Simulation summary

| compound | space group | functional | states at the Fermi level per eV per atom of its element (La 5d) | states at the Fermi level per eV per atom of its element (La 4f) | states at the Fermi level per eV per atom of its element (Ag 4d) | states at the Fermi level per eV per atom of its element (Ga 4s) | states at the Fermi level per eV per atom of its element (Ga 4p) |
|---|---|---|---|---|---|---|---|
| Ga2AgLa3 | P4/mmm | r2SCAN | 0.94 | 0.099 | 0.061 | 0.038 | 0.48 |